First-principles data

We ran r²SCAN+rVV10 on zinc thioaluminate (ZnAl₂S₄) (space group Pc) and found that its unit cell volume is 289.5 Å³, its number of atoms in the cell is 14 and its volume per atom is 20.68 Å³.
When Ir₂Cd₃ (space group P-3m1) is calculated with DFT (r2SCAN), the unit cell volume is 96.31 Å³ and the number of atoms in the cell is 5.
When ScZrH4 (space group R-3m) is calculated with DFT-PBEsol, the unit cell volume (hexagonal axes) is 159.7 Å³ and the number of atoms in the cell is 18.
When ScGdO₃ (space group P3m1) is calculated with DFT-PBEsol, the unit cell volume (Z = 1) is 62.21 Å³.
We ran DFT-PBEsol on CsCl-type TiRe and found that its unit cell volume (Z = 1) is 29.35 Å³ and its volume per atom is 14.68 Å³.
We ran DFT-PBEsol on PbAg₂S₂ (space group P-3m1) and found that its unit cell volume (5 atoms) is 106.5 Å³.
We ran r²SCAN+rVV10 on Cu11Mg4Sn4SbPo4Te16 (space group I-42m) and found that its unit cell volume (Z = 2) is 2375 Å³.
We ran r²SCAN+rVV10 on RbMgRuBr6 (space group P312) and found that its unit cell volume is 292.4 Å³ and its number of atoms in the cell is 9.
When YInB2N4 (space group Cm) is calculated with DFT-PBE, the unit cell volume (16 atoms) is 205.5 Å³.
We ran HSE03 on HfTi₂PdNi₃Sb₄ (space group Pm) and found that its unit cell volume (Z = 1) is 202.7 Å³.
When TiTa₂Pt (space group Ama2) is calculated with DFT (r2SCAN), the unit cell volume (Z = 4) is 267.4 Å³ and the volume per atom is 16.71 Å³.
We ran DFT (r2SCAN) on CaAlSi (space group P6₃/mmc) and found that its unit cell volume is 134.2 Å³, its number of atoms in the cell is 6 and its volume per atom is 22.37 Å³.
When CaCuP (space group P6₃/mmc) is calculated with DFT-PBEsol, the unit cell volume is 107.0 Å³ and the number of atoms in the cell is 6.
We ran DFT-PBEsol on K₂LiCuPbO₄ (space group Cm) and found that its unit cell volume (Z = 2) is 259.7 Å³.
We ran DFT (r2SCAN) on Ca₅InSi₂ (space group I4/mcm) and found that its unit cell volume is 926.1 Å³ and its number of atoms in the cell is 32.
We ran PET-OMat-S (machine-learned potential) on CsRbMgFeH₆ (space group P3m1) and found that its unit cell volume is 163.1 Å³ and its number of formula units Z is 1.